{"compound": "monoclinic In4Bi3LaO12", "space_group": "Pm, no. 6", "method": "DFT-LDA", "unit cell volume [Å³]": 271.5, "number of formula units Z": 1}
{"compound": "orthorhombic CuScSi", "space_group": "Pnma, no. 62", "method": "r2SCAN meta-GGA", "conventional cell volume (12 atoms) [Å³]": 186.5}
{"compound": "monoclinic SnSiO4", "space_group": "P2_1/c, no. 14", "method": "MACE-MPA-0 (machine-learned potential)", "cell volume [Å³]": 121.6, "number of formula units Z": 2}
{"compound": "triclinic CsAs2S4", "space_group": "P-1, no. 2", "method": "r²SCAN+rVV10", "volume of the unit cell (Z = 2) [Å³]": 370.0, "volume per atom [Å³]": 26.43}
{"compound": "monoclinic V3Ca2O8", "space_group": "C2/m, no. 12", "method": "r²SCAN+rVV10", "unit cell volume (26 atoms) [Å³]": 308.6}
{"compound": "orthorhombic Rh2BaGeP", "space_group": "Fmm2, no. 42", "method": "r²SCAN+SOC", "volume of the unit cell [Å³]": 417.0, "number of formula units Z": 4}
{"compound": "Ni3Cu3Sb2", "space_group": "P-4m2", "method": "DFT (PBEsol)", "unit cell volume (Z = 1) [Å³]": 105.5}
{"compound": "rhombohedral KHV2O6", "space_group": "R3, no. 146", "method": "PET-MAD-S 1.6+D3(BJ) (machine-learned potential)", "unit-cell volume (hexagonal axes) [Å³]": 369.9, "number of formula units Z": 3}
{"compound": "triclinic Sc3CI5", "space_group": "P-1, no. 2", "method": "r²SCAN+rVV10", "unit cell volume [Å³]": 540.7, "number of atoms in the cell": 18}
{"compound": "monoclinic GaCd2CuS4", "space_group": "P2, no. 3", "method": "r2SCAN meta-GGA", "cell volume (16 atoms) [Å³]": 349.3, "volume per atom [Å³]": 21.83}
{"compound": "monoclinic Al2Ga3AsSb4", "space_group": "Cm, no. 8", "method": "SevenNet-0 (machine-learned potential)", "conventional cell volume [Å³]": 573.5, "number of formula units Z": 2}
{"compound": "MoVTe2Se2", "space_group": "P3m1", "method": "DFT-LDA", "unit cell volume (6 atoms) [Å³]": 130.5}
{"compound": "monoclinic Bi5La6Te", "space_group": "C2/m, no. 12", "method": "r²SCAN+rVV10", "cell volume V (Z = 2) [Å³]": 861.8}
{"compound": "hexagonal TlY2CsSe4", "space_group": "P-6m2, no. 187", "method": "r2SCAN meta-GGA", "cell volume V [Å³]": 246.4, "number of formula units Z": 1}
{"compound": "Cs2H2TeSe", "space_group": "P1", "method": "r2SCAN meta-GGA", "unit cell volume [Å³]": 225.4, "number of formula units Z": 1}
{"compound": "ZnRuGa", "space_group": "Pmmm", "method": "DFT (PBEsol)", "unit cell volume [Å³]": 49.36, "number of formula units Z": 1, "volume per atom [Å³]": 16.45}